Calculated properties

crystal; space group; method; result
face-centered cubic platinum; -; GGA-PBE; "unit-cell volume (4 atoms) 62.45 Å³; volume per atom 15.61 Å³"
TiCo4Al3; I4/mmm, tetragonal; r2SCAN+rVV10; "unit cell volume 186.6 Å³; number of formula units Z 2"